Computed values

tetragonal Hf3Ge(110) grown on rhombohedral MoS2(0001)
functional: r2SCAN+rVV10
shortest interatomic distance across the interface: 2.42 Å
interface dipole: -1.03 eV

Mg3AuGa3Ge2 (#189)
functional: r2SCAN meta-GGA
mean Bader atomic volume of magnesium: 6.6 Å³
mean Bader atomic volume of gold: 28.1 Å³
mean Bader atomic volume of gallium: 18.2 Å³
mean Bader atomic volume of germanium: 30.8 Å³

amorphous Zn44Ge30W20In6 oxide
functional: r2SCAN meta-GGA
remark: a learned potential made the glass
total dielectric constant (electronic + ionic): 10.9

MgHgZnCdTe4 (#8)
functional: BEEF-vdW
formation enthalpy: -0.4 eV per atom